First-principles data

Y3ZnAl3Sn2 in P-62m by r²SCAN => plasma frequency 3.16 eV, rms Fermi velocity 4.57 ×10⁵ m/s, resistivity times mean free path 24.4 ×10⁻¹⁶ Ω m², lowest plasma frequency 2.97 eV, highest plasma frequency 3.24 eV, resistivity times mean free path along best axis 23.9 ×10⁻¹⁶ Ω m²
Au5Pd2Y in Pbam by r²SCAN => plasma frequency 4.01 eV, rms Fermi velocity 6.48 ×10⁵ m/s, resistivity times mean free path 21.2 ×10⁻¹⁶ Ω m², lowest plasma frequency 3.43 eV, highest plasma frequency 4.39 eV, resistivity times mean free path along best axis 16.5 ×10⁻¹⁶ Ω m²
Cr2P in Pnma by r²SCAN => plasma frequency 1.55 eV, rms Fermi velocity 1.33 ×10⁵ m/s, resistivity times mean free path 30.5 ×10⁻¹⁶ Ω m², lowest plasma frequency 1.37 eV, highest plasma frequency 1.79 eV, resistivity times mean free path along best axis 24.9 ×10⁻¹⁶ Ω m²
AlIn4S6 in Cc by r2SCAN+rVV10 => plasma frequency 1.68 eV, rms Fermi velocity 4.29 ×10⁵ m/s, resistivity times mean free path 74.9 ×10⁻¹⁶ Ω m², lowest plasma frequency 0.31 eV, highest plasma frequency 2.45 eV, resistivity times mean free path along best axis 35.0 ×10⁻¹⁶ Ω m²
Co2Hf6N in P2_1/c by r²SCAN => plasma frequency 1.59 eV, rms Fermi velocity 1.44 ×10⁵ m/s, resistivity times mean free path 30.4 ×10⁻¹⁶ Ω m², lowest plasma frequency 1.26 eV, highest plasma frequency 1.91 eV, resistivity times mean free path along best axis 21.4 ×10⁻¹⁶ Ω m²
InGa8 in I4/mmm by r²SCAN => plasma frequency 10.61 eV, rms Fermi velocity 15.3 ×10⁵ m/s, resistivity times mean free path 6.97 ×10⁻¹⁶ Ω m², lowest plasma frequency 10.23 eV, highest plasma frequency 11.33 eV, resistivity times mean free path along best axis 6.15 ×10⁻¹⁶ Ω m²
Ti2RhPdAl2 in P-6m2 by r²SCAN => plasma frequency 3.39 eV, rms Fermi velocity 3.45 ×10⁵ m/s, resistivity times mean free path 15.7 ×10⁻¹⁶ Ω m², lowest plasma frequency 3.25 eV, highest plasma frequency 3.65 eV, resistivity times mean free path along best axis 12.6 ×10⁻¹⁶ Ω m²
CuNi2Cr in P4/mmm by r²SCAN => plasma frequency 3.14 eV, rms Fermi velocity 2.74 ×10⁵ m/s, resistivity times mean free path 15.8 ×10⁻¹⁶ Ω m², lowest plasma frequency 2.77 eV, highest plasma frequency 3.32 eV, resistivity times mean free path along best axis 13.8 ×10⁻¹⁶ Ω m²